Within r²SCAN, Cu3SbTe4 (I-42m) is found to have a magnetic moment of 0.00 μB per formula unit.

monoclinic Sr2CdZnO4 (No. 11) was studied in HSE, where its magnetic moment equals 0.00 μB per formula unit.

NbNi8 (I4/mmm) was studied in BEEF-vdW, where its magnetic moment equals 0.89 μB per formula unit.

Zn3CoTe5 (P21) was studied in r²SCAN+rVV10 (remark: the magnetic order is undecided), where its magnetic moment equals 1.00 μB per formula unit.

Within PBE+U, rhombohedral La2FeAlO6 (No. 148) (remark: other calculations of this phase find no net moment) is found to have a magnetic moment of 5.0 μB per formula unit.

tetragonal Hf2OsCd (No. 129) was studied in r²SCAN, where its magnetic moment equals 0.00 μB per formula unit.

Within r²SCAN, monoclinic Y5Si2 (No. 11) (remark: the magnetic order is undecided) is found to have a magnetic moment of 3.65 μB per formula unit.

monoclinic Zn15TlSi16As16P16 (No. 5) was studied in r²SCANh, where its magnetic moment equals 0.00 μB per formula unit.

monoclinic Pt6Mn5Al (No. 12) was studied in HSE (remark: not the ground state), where its magnetic moment equals 22.65 μB per formula unit.

Within r²SCAN, MnVSn2Se8 (P-1) (remark: not the ground state) is found to have a magnetic moment of 4.16 μB per formula unit.

CsNaSn2Se5 (Cc) was studied in GGA-PBEsol, where its magnetic moment equals 0.00 μB per formula unit.

Within r²SCAN, tetragonal ThOs2Si2 (No. 139) is found to have a magnetic moment of 0.00 μB per formula unit.

Within r²SCAN, La3Rh2Sb3 (R-3m) (remark: the magnetic order is undecided) is found to have a magnetic moment of 0.3 μB per formula unit.

V7HgO12 (C2/m) was studied in PBE+U (remark: another spin order may be lower), where its magnetic moment equals 0.96 μB per formula unit.

tetragonal Ti2Au4Ni2B (No. 139) was studied in DFT-LDA (remark: another spin order may be lower), where its magnetic moment equals 0.56 μB per formula unit.

tetragonal MnCo8 (No. 139) was studied in r²SCAN, where its magnetic moment equals 18.0 μB per formula unit.

trigonal MoVSeTe3 (No. 156) was studied in PBEsol+SOC (remark: another spin order may be lower), where its magnetic moment equals 0.85 μB per formula unit.

cubic Ti4Co5Si4 (No. 215) was studied in r²SCAN, where its magnetic moment equals 2.58 μB per formula unit.

Within r²SCAN+U+rVV10, monoclinic LiIn2CrBr6 (No. 14) is found to have a magnetic moment of 3.0 μB per formula unit.

Within HSE, LaNiO3 (R-3) (remark: the magnetic order is undecided) is found to have a magnetic moment of 0.00 μB per formula unit.

cubic Cs2LiRuC6N6 (No. 225) was studied in PBEsol+SOC (remark: another spin order may be lower), where its magnetic moment equals 0.98 μB per formula unit.

BaEu2NiO5 (Immm) was studied in r²SCAN (remark: other calculations of this phase find no net moment), where its magnetic moment equals 14.00 μB per formula unit.

Y6NiSi2S14 (P3) was studied in r²SCAN (remark: the magnetic order is undecided), where its magnetic moment equals 2.00 μB per formula unit.

tetragonal CuGaSiSe4 (No. 82) was studied in r²SCAN, where its magnetic moment equals 0.00 μB per formula unit.

Cs2TiMoN4 (F-43m) was studied in DFT-LDA, where its magnetic moment equals 0.00 μB per formula unit.

Y3Mn2As2F7 (Immm) was studied in r²SCAN+U, where its magnetic moment equals 0.00 μB per formula unit.

Within r²SCAN, orthorhombic Co5Ga3 (No. 65) is found to have a magnetic moment of 6.06 μB per formula unit.

orthorhombic PbS (No. 46) was studied in GGA-PBE, where its magnetic moment equals 0.00 μB per formula unit.

Within r²SCAN+rVV10, monoclinic K2TlSnBr6 (No. 14) is found to have a magnetic moment of 0.00 μB per formula unit.

KPb4Sn10MoTe16 (P4/mmm) was studied in r²SCAN+rVV10 (remark: the magnetic order is undecided), where its magnetic moment equals 3.00 μB per formula unit.

orthorhombic Sc5Sb3 (No. 62) was studied in r²SCAN+rVV10 (remark: the magnetic order is undecided), where its magnetic moment equals 0.00 μB per formula unit.

Cu2ZnSiSeS3 (P1) was studied in HSE, where its magnetic moment equals 0.00 μB per formula unit.